DFT results

According to r²SCAN, CdAgPd2 [I4/mmm] has a magnetic moment of 0.00 μB per formula unit.

According to r²SCAN, SmB3O6 [C2/c] (remark: 4f moments left out) has a magnetic moment of 0.00 μB per formula unit.

According to r²SCAN, Y9AlGe3S21 [R3] has a net magnetic moment of 0.00 μB/formula unit.

According to DFT-LDA, L12 PtNi3 [Pm-3m] has a total magnetic moment of 2.18 μB/formula unit.

According to r²SCAN, Hf7Se [Fm-3m] has a net moment of 0.00 μB/formula unit.

According to rev-vdW-DF2, CrNaO2 [C2/m] has a total magnetic moment of 0.00 μB/formula unit.

At the HSE level, TiGaF6 [P-1] (remark: the magnetic order is undecided) shows a magnetic moment per formula unit of 1.00 μB.

According to r²SCAN, V6MgS12 [P2_1/m] (remark: the magnetic order is undecided) has a net moment per formula unit of 8.00 μB.

At the r²SCAN level, VFeOF5 [P3_1] (remark: another spin order may be lower) shows a total magnetic moment of 2.0 μB/formula unit.

At the r²SCAN level, Zn2CaSi2 [I4/mmm] shows a total spin moment of 0.00 μB/formula unit.

According to r²SCAN, Lu3NiGa5 [P-62m] has a net moment per formula unit of 0.00 μB.

According to r2SCAN+rVV10, RbCuHfTe3 [Cmcm] has a total magnetic moment of 0.00 μB per formula unit.

According to GGA-PBEsol, beta-MnO2 (remark: not the ground state) has a total spin moment of 2.98 μB/formula unit.

According to r²SCAN, NiTcTi2 [Fm-3m] has a total spin moment per formula unit of 0.00 μB.

At the r2SCAN+U level, Ca2MnOsO6 [P21/c] shows a net moment per formula unit of 0.00 μB.

At the r²SCAN level, Au2P2S6 [R-3m] shows a total magnetic moment per formula unit of 0.00 μB.